Computed values

According to PET-OMAD-S (machine-learned potential), ZrSiO4 in I41/amd has a conventional cell volume (24 atoms) of 261.7 Å³ and a volume per atom of 10.90 Å³. According to r2SCAN, Nb2V2Cr6CoNi in P2/m, No. 10 has a cell volume of 152.7 Å³ and a number of atoms in the cell of 12.